Computed values

With DFT (PBE), we obtain for CsCuTe4 (Cmcm) a conventional cell volume (Z = 4) of 864.2 Å³ and a volume per atom of 36.01 Å³.
With DFT (r2SCAN), we obtain for tetragonal Y4AuZn (#123) a conventional cell volume of 161.3 Å³ and a number of formula units Z of 1.